DFT results

With DFT (PBE), we obtain for AuFeSe2 (gold iron selenide) [R3m] (remark: another spin order may be lower) a total spin moment of 3.80 μB/formula unit.